Calculated properties

YSc4Mg15 (P4/mmm) by DFT (r2SCAN) => magnetic moment 0.0 μB per atom
C16H15NO3S (P-1) by r2SCAN+rVV10 => Vzz(N) -8.54 ×10²¹ V/m², ηQ(N) 0.21, N quadrupolar coupling magnitude 4.22 MHz, maximum nitrogen nuclear quadrupole resonance (NQR) frequency 3.38 MHz, Vzz(S) 6.10 ×10²¹ V/m², ηQ(S) 0.22
ordered Mg0.25Zn0.75O (Pm-3m) by DFT (r2SCAN) => shear modulus of elasticity 88 GPa, E-modulus 229 GPa
Ag7PbP3S12 (P21/c) by optB86b-vdW => enthalpy of formation -0.2 eV per atom
non-crystalline Zr0.66La0.28Al0.06O0.9N0.62 by r2SCAN+rVV10 (remark: a learned potential made the glass) => mass density (ρ) 5.632 g/cm3, E-modulus 123 GPa, cation coordination number (mean) 5.92, bond length averaged over all bonds 2.250 Å, per-atom formation energy -2.80 eV per atom
ScZr3N4 (Pm-3m) by Meep, on r2SCAN => extinction ratio of the wire-grid polarizer at 365 nm 3.8 dB, wire grid polariser transmission at 365 nm 75 %
CrSi2-type TaGe2(0001) on top of hexagonal TiB2(10-11) by r2SCAN+rVV10 => work of separation 3.35 J/m^2, minimum interfacial distance 2.20 Å, work function of the film minus that of the substrate -0.10 eV
RbMg(CO3)F (P-62m) by DFT (r2SCAN) => shear modulus of elasticity 31.3 GPa, E-modulus 81.8 GPa, lateral contraction ratio ν 0.31, calculated density 3.40 g/cm3, bulk modulus under hydrostatic loading 69.3 GPa, universal anisotropy 0.76
Sc5Pt4Ga (P4/mmm) by PET-OMat-S (machine-learned potential) => elastic stiffness constant C44 53.66 GPa, Voigt-Reuss-Hill Poisson ratio ν_VRH 0.344, longitudinal wave velocity of the polycrystalline aggregate 4.197 km/s, polycrystalline transverse sound velocity 2.045 km/s, Debye temperature (elastic) 259.7 K
Ti3GeO8 (P-4m2) by DFT (PBEsol) => softest optical mode frequency at q = 0 (negative if unstable) 66.33 cm⁻¹, mean κ_lat (T = 300 K) 9.081 W/mK, κL (⊥ c, 300 K) 11.18 W/mK, κL,c(300 K) 4.886 W/mK, κl,avg (300 K, no isotope scattering) 9.136 W/mK
ordered Cs0.5Na0.5C7Bi3 (P6) by r2SCAN+rVV10 (remark: with most of the surface rearranged) => mean specific surface energy of the Wulff polyhedron 0.38 J/m^2, largest {hkl} Wulff area fraction 78 %, flatness of the Wulff polyhedron 8.51, elongation of the Wulff shape 1, sphericity of the Wulff shape 0.49
MgPd4Ag (Cmmm) by DFT (r2SCAN) => calculated density 10.00 g/cm3, E_compound − E_competing phases 31 meV/atom, cohesion energy 3.81 eV per atom, electronic density of states at the Fermi level N(EF) 0.45 per eV per atom
HfTaW2Si2 (Fmm2) by DFT (PBEsol) => volume 15 A^3/atom
CsTl5O8 (C2/m) by DFT (r2SCAN) => electron effective mass along a direction 15° from [10−1] 0.24 m0, electron effective mass along a direction 24° from [101] 0.29 m0, effective electron mass in the b direction 0.34 m0
La2Rh3Al5 (Ibam) by DFT (r2SCAN) => elastic tensor component C44 22.7 GPa, elastic tensor component C55 50.0 GPa, elastic tensor component C66 48.4 GPa
C16H4Br4N4 (P-1) by vdW-DF2 (remark: doubtful) => average electron effective mass 3.42 m0
MgLa2Co2 (Cmmm), +2.4% [001] uniaxial strain by DFT (PBEsol) => magnetic moment 0.3 μB per atom
Mg2Ni2Si3 (C2/m) by DFT (r2SCAN) => minimum first-shell coordination distance d_min of Si 2.297 Å, maximum first-shell Si–neighbour separation r_max 2.981 Å
cubic SrZrO3(110) on top of tetragonal CuGaS2(110) by r2SCAN+rVV10 => work of separation 1.16 J/m^2, minimum interfacial distance 1.83 Å, interface dipole barrier -0.945 eV
HfRh6Ge4 (P-6m2) by DFT (r2SCAN) => absorption cross section per unit volume of a small sphere in water from 400 to 700 nm 13 μm²/μm³, absorption cross section per unit volume of a small sphere in water from 700 to 1350 nm 4.7 μm²/μm³
CoF2 (Pa-3), at 600 K by r2SCAN+U => lattice heat conductivity 3.0 W/mK, lattice thermal conductivity κ_pure of isotopically pure material 3.0 W/mK, κL at 100 nm grain size 2.7 W/mK, lattice thermal diffusivity αL 0.80 mm²/s, CV 3.70 MJ/(m³ K), specific-heat-weighted anharmonic phonon linewidth in percent of frequency 6.9
monoclinic gallium sesquisulfide (Cc) by B3LYP (remark: the highest polar mode's) => νTO(Γ) 394 cm⁻¹; vs expt.: Ga2S3 (γ, F-43m): zone-centre TO phonon 9.45 THz (298 K, infrared reflectivity)
K2Cd2O3 (P21/c), at 300 K by DFT (r2SCAN) => median mean free path Λ of thermal energy carriers 1.3 nm, κ-weighted median phonon speed 1.6 km/s, median lifetime of heat-carrying phonons 0.95 ps
Ca2N2Br (C2/c), +1% biaxial strain in the (010) plane, other dimensions held by DFT (r2SCAN) => avg. NN distance rNN 2.035 Å, minimum first-shell coordination distance d_min of Ca 2.242 Å, maximum first-shell Ca–neighbour separation r_max 2.735 Å